compound; space group; method; result
monoclinic K2NaSbSeS3; P21; r2SCAN+rVV10; "lowest optical vibration at Γ 41 cm⁻¹; highest vibration at Γ, with the longitudinal shift 388 cm⁻¹; mean frequency of the polar vibrations 104 cm⁻¹"
rhombohedral CaMgSn2S4; R-3m; r2SCAN+rVV10; "lowest optical vibration at Γ 41 cm⁻¹; highest vibration at Γ, with the longitudinal shift 324 cm⁻¹; mean frequency of the polar vibrations 67 cm⁻¹"
tetragonal Ba2YCu3O6; P4/mmm; r2SCAN+U; lowest optical vibration at Γ 51 cm⁻¹